First-principles data

r²SCAN predicts that PtFeTi2Sb2 [I-42d, No. 122] has a largest electro-optic tensor element rij of 1.72 pm/V, a largest EO figure of merit n³r of 147 pm/V and a maximum n³r/ε with ε along the applied field of 4.34 pm/V. r2SCAN and r2SCAN+rVV10 predicts that BiSr4NTe [I4mm, No. 107] has a largest electro-optic tensor element rij of 2.83 pm/V, a largest EO figure of merit n³r of 57.0 pm/V and a maximum n³r/ε with ε along the applied field of 3.77 pm/V.